| compound | symmetry | method | maximum on-site magnetic moment [Bohr magnetons] | saturation magnetic polarisation J_s [T] | FM stabilisation energy against the most favourable competing order [meV per magnetic atom] |
|---|---|---|---|---|---|
| Zn4MnO5 | I-4m2 | r²SCAN+U | 4.00 | 0.00 | -115 |